Computed values

PET-OMat-S (machine-learned potential) run on Ga4Al2P3Sb2As (R3) finished: volume of the unit cell (hexagonal axes, Z = 3) = 868.4 Å³
DFT (r2SCAN) run on Al2La2Mg (Cmmm, orthorhombic) finished: volume of the unit cell (Z = 2) = 278.2 Å³, volume per atom = 27.82 Å³
PBE+U run on Ba3MgO9V2 (P-3m1, trigonal) finished: volume of the unit cell = 194.4 Å³, number of atoms in the cell = 15
DFT (r2SCAN) run on MoTi4 (C2/m, monoclinic) finished: volume of the unit cell (Z = 2) = 167.0 Å³